crystal  space group  method  result
BaAl2  P4/nmm  r2SCAN  cell volume 175.8 Å³; number of formula units Z 2
Li5SrPt  No. 123  r2SCAN  unit cell volume 153.0 Å³; number of formula units Z 1
Cs2AcPu2O7  No. 139  r2SCAN+U  unit cell volume 456.7 Å³; number of formula units Z 2; volume per atom 19.03 Å³
Fr2NaGdF6  No. 225  r2SCAN  cell volume 777.2 Å³; number of formula units Z 4; volume per atom 19.43 Å³